Computed values

With r2SCAN+rVV10, we obtain for FGaO in No. 59 an EFG tensor eigenvalue Vzz for Ga of -5.27 ×10²¹ V/m², an asymmetry parameter η of the Ga EFG tensor of 0.90, an absolute value of the nuclear quadrupole coupling constant of gallium of 21.8 MHz, a highest Ga NQR frequency of 12.3 MHz, an EFG tensor eigenvalue Vzz for O of 4.34 ×10²¹ V/m² and an asymmetry parameter η of the O EFG tensor of 0.16. With DFT-r2SCAN, we obtain for AgGa3Ge2La3 in No. 189 an EFG tensor eigenvalue Vzz for La of 6.37 ×10²¹ V/m², an asymmetry parameter η of the La EFG tensor of 0.31, an absolute value of the nuclear quadrupole coupling constant of lanthanum of 31.7 MHz, a highest La NQR frequency of 6.73 MHz, an EFG tensor eigenvalue Vzz for Ag of -4.88 ×10²¹ V/m² and an asymmetry parameter η of the Ag EFG tensor of 0.00. With DFT-r2SCAN, we obtain for Ni2RhPdSi2 in P4mm an EFG tensor eigenvalue Vzz for Ni of 2.04 ×10²¹ V/m², an asymmetry parameter η of the Ni EFG tensor of 0.37, an absolute value of the nuclear quadrupole coupling constant of nickel of 7.98 MHz, a highest Ni NQR frequency of 4.08 MHz, an EFG tensor eigenvalue Vzz for Rh of -4.43 ×10²¹ V/m² and an asymmetry parameter η of the Rh EFG tensor of 0.00. With r2SCAN+U, we obtain for CoMnTeO6 in P42nm an EFG tensor eigenvalue Vzz for Co of -11.5 ×10²¹ V/m², an asymmetry parameter η of the Co EFG tensor of 0.19, an absolute value of the nuclear quadrupole coupling constant of cobalt of 117 MHz, a highest Co NQR frequency of 25.0 MHz, an EFG tensor eigenvalue Vzz for Mn of -0.76 ×10²¹ V/m² and an asymmetry parameter η of the Mn EFG tensor of 0.26. With r2SCAN+rVV10, we obtain for Al2Br8RbTl in No. 148 an EFG tensor eigenvalue Vzz for Rb of -2.08 ×10²¹ V/m², an asymmetry parameter η of the Rb EFG tensor of 0.00, an absolute value of the nuclear quadrupole coupling constant of rubidium of 6.71 MHz, a highest Rb NQR frequency of 3.35 MHz, an EFG tensor eigenvalue Vzz for Tl of 0.51 ×10²¹ V/m² and an asymmetry parameter η of the Tl EFG tensor of 0.00. With r2SCAN+rVV10, we obtain for C17H18OS2 in No. 45 an EFG tensor eigenvalue Vzz for O of -17.3 ×10²¹ V/m², an asymmetry parameter η of the O EFG tensor of 0.27, an absolute value of the nuclear quadrupole coupling constant of oxygen of 10.7 MHz, a highest O NQR frequency of 3.16 MHz, an EFG tensor eigenvalue Vzz for S of -26.5 ×10²¹ V/m² and an asymmetry parameter η of the S EFG tensor of 0.60. With r2SCAN+U+rVV10, we obtain for CaCl5FeTl in No. 15 an EFG tensor eigenvalue Vzz for Fe of 18.1 ×10²¹ V/m² and an asymmetry parameter η of the Fe EFG tensor of 0.14. With DFT-r2SCAN, we obtain for HPTi in No. 187 an EFG tensor eigenvalue Vzz for H of -0.70 ×10²¹ V/m², an asymmetry parameter η of the H EFG tensor of 0.00, an absolute value of the nuclear quadrupole coupling constant of hydrogen of 0.048 MHz and a highest H NQR frequency of 0.036 MHz. With DFT-r2SCAN, we obtain for Ca2FeIr2 in No. 71 an EFG tensor eigenvalue Vzz for Ca of -3.67 ×10²¹ V/m², an asymmetry parameter η of the Ca EFG tensor of 0.66, an absolute value of the nuclear quadrupole coupling constant of calcium of 3.62 MHz, a highest Ca NQR frequency of 0.740 MHz and an EFG tensor eigenvalue Vzz for Fe of -6.70 ×10²¹ V/m². Calculations on InMn2Pt9 in No. 123 with DFT-r2SCAN yield an EFG tensor eigenvalue Vzz for Mn of -0.30 ×10²¹ V/m², an asymmetry parameter η of the Mn EFG tensor of 0.00, an absolute value of the nuclear quadrupole coupling constant of manganese of 2.41 MHz, a highest Mn NQR frequency of 0.722 MHz, an EFG tensor eigenvalue Vzz for In of 1.43 ×10²¹ V/m² and an asymmetry parameter η of the In EFG tensor of 0.00. With DFT-r2SCAN, we obtain for Cu3MgPd4 in No. 123 an EFG tensor eigenvalue Vzz for Mg of -0.08 ×10²¹ V/m², an asymmetry parameter η of the Mg EFG tensor of 0.00, an absolute value of the nuclear quadrupole coupling constant of magnesium of 0.383 MHz, a highest Mg NQR frequency of 0.115 MHz, an EFG tensor eigenvalue Vzz for Pd of -1.78 ×10²¹ V/m² and an asymmetry parameter η of the Pd EFG tensor of 0.71. With r2SCAN+rVV10, we obtain for AsCdCl in No. 11 an EFG tensor eigenvalue Vzz for Cd of -14.5 ×10²¹ V/m², an asymmetry parameter η of the Cd EFG tensor of 0.18, an EFG tensor eigenvalue Vzz for As of -19.9 ×10²¹ V/m², an asymmetry parameter η of the As EFG tensor of 0.60, an absolute value of the nuclear quadrupole coupling constant of arsenic of 149 MHz and a highest As NQR frequency of 79.0 MHz.